With r2SCAN+rVV10, we obtain for GeSi7 (P-43m) a total magnetic moment per formula unit of 0.00 μB.

Calculations on ErAgO2 (#166) with HSE06 (remark: 4f moments left out) yield a total magnetic moment of 0.00 μB/formula unit.

With PBEsol, we obtain for SrMnNiAs2 (#119) a total magnetic moment of 2.90 μB per formula unit.

With HSE06, we obtain for KBeSb (#129) a net moment per formula unit of 0.00 μB.